Computed values

Compound; Space group; System; Functional; Result
Ca₃Ni₄As₄; P-6m2; -; r²SCAN; "crystal density 4.76 g/cc; energy above the convex hull of competing phases 203 meV atom⁻¹; E_coh 3.93 eV atom⁻¹; density of states at the Fermi level 0.84 per eV per atom"
Mg₅Hg₃Sb; P6₃/mcm; anion: Sb; r²SCAN; reaction energy for hydrolysis to SbH₃ -1.74 eV per H₂O
BaFe₂O₄; P6₃22; element: Fe; PBEsol+U+V; "average U value from linear response theory 6.35 eV; average intersite interaction V with the ligands from linear-response theory 1.55 eV; d-orbital contribution to the valence band maximum from PBEsol+U+V 13 %"
CaHI; P4/nmm; -; HSE06; calculated lowest direct bandgap 4.50 eV
ReCoP₂; P6₃/mmc; -; r²SCAN; "crystal density 9.91 g/cc; energy above the convex hull of competing phases 79 meV atom⁻¹; E_coh 5.13 eV atom⁻¹; density of states at the Fermi level 0.43 per eV per atom"
α-CsHF₂; -; -; PET-OMAD-S (machine-learned potential); average volume per atom 18 Å3/atom
Li2PdGe2; I41/amd; -; the RPA on formation and cohesion (on PBEsol's orbitals); "E_coh (RPA) 3.17 eV atom⁻¹; compound formation energy from RPA total energies -0.41 eV atom⁻¹"
Si₂O₃Br₂; I4₁; -; r²SCAN; "crystal density 2.85 g/cc; energy above the convex hull of competing phases 42 meV atom⁻¹; E_coh 5.16 eV atom⁻¹"